{"compound": "rhombohedral ZnIn₂SnO₆", "space_group": "R3", "method": "r2SCAN", "cell volume per atom [Å^3/atom]": 12}